| Formula | Symmetry | Method | Remark | Result |
|---|---|---|---|---|
| ordered Mg$_{0.5}$Hg$_{0.5}$O | R$\bar{3}$m | LDA | - | cell volume (hexagonal axes, 12 atoms) 153.1 Å³; volume per atom 12.75 Å³ |
| Mo$_{4}$S$_{3}$Se$_{4}$Te | Cm | PBE+D3(BJ) | - | cell volume 464.5 Å³; number of formula units Z 2 |
| RhIrRuW | Pmmm | r²SCAN | - | cell volume 56.74 Å³; number of formula units Z 1 |
| 3R-copper indium oxide | - | HSE06 | - | cell volume (hexagonal axes) 164.6 Å³; number of atoms in the cell 12 |
| Ga3Al2P3As2 | Imm2 | GFN1-xTB (tight binding) | - | cell volume 446.0 Å³; number of formula units Z 2 |
| In$_{5}$MnLu$_{6}$O$_{18}$ | Cm | r2SCANh | - | cell volume 791.4 Å³; number of formula units Z 2 |
| Zn$_{3}$Hg$_{3}$Se$_{4}$Te$_{2}$ | Cm | PET-MAD-S 1.6+D3(BJ) (machine-learned potential) | - | cell volume (24 atoms) 660.7 Å³ |
| tantalum tungsten molybdenum phosphide TaWMo2P4 | Pmm2, orthorhombic | PBEsol | - | cell volume 116.1 Å³; number of atoms in the cell 8 |
| GaYTeO$_{6}$ | P$\bar{3}$1c | r²SCAN | - | cell volume (18 atoms) 220.5 Å³ |
| Cd$_{2}$MgSe$_{3}$ | P6$_{3}$mc | PET-OMat-S+D3(BJ) (machine-learned potential) | - | cell volume (12 atoms) 333.0 Å³ |
| CsO$_{3}$Cl | Pnma | PET-OMat-S (machine-learned potential) | - | cell volume (Z = 4) 486.6 Å³ |
| SnHgSeTe | P3m1 | rVV10 | - | cell volume 273.2 Å³; number of atoms in the cell 8; volume per atom 34.15 Å³ |
| Fe$_{5}$B$_{12}$N$_{12}$S$_{5}$ | C2/m | r²SCAN | - | cell volume (136 atoms) 1733 Å³ |
| BiSbSe$_{2}$Te | R3m | PET-OMAD-S+D3(BJ) (machine-learned potential) | - | cell volume (hexagonal axes) 408.2 Å³; number of atoms in the cell 15; volume per atom 27.21 Å³ |
| γ'-molybdenum monocarbide | P6$_{3}$/mmc | B3LYP | - | cell volume 84.72 Å³; number of formula units Z 4 |
| V$_{2}$BaF$_{6}$ | P$\bar{3}$1m | CHGNet 0.3.0 (machine-learned potential) | not the ground state | cell volume 152.7 Å³; number of formula units Z 1; volume per atom 16.97 Å³ |
| NbSe$_{4}$ | P4/mcc | r²SCAN | - | cell volume 228.2 Å³; number of formula units Z 2 |
| Sn$_{2}$ThO$_{6}$ | P$\bar{3}$1m | SevenNet-0 (machine-learned potential) | - | cell volume 128.7 Å³; number of atoms in the cell 9 |
| C$_{4}$H$_{4}$ClCuN$_{2}$S | P$\bar{1}$ | r2SCAN+rVV10 | - | cell volume (Z = 4) 608.4 Å³; volume per atom 11.70 Å³ |
| beryllium diboride | P6$_{3}$/mmc | PBE | - | cell volume 39.00 Å³; number of formula units Z 2 |
| Al$_{2}$In$_{2}$Na$_{3}$K | P$\bar{4}$m2 | PET-MAD-S 1.6 (machine-learned potential) | - | cell volume 194.5 Å³; number of atoms in the cell 8 |
| ZrPbO$_{4}$ | P2/c | r2SCAN+rVV10 | - | cell volume (12 atoms) 156.4 Å³ |
| GaAu$_{2}$Mn | Fm$\bar{3}$m | r2SCAN+rVV10 | - | cell volume (16 atoms) 258.5 Å³ |
| ThCr2Si2-type BaPd2As2 | I4/mmm | r2SCAN+rVV10 | - | cell volume (Z = 2) 209.2 Å³ |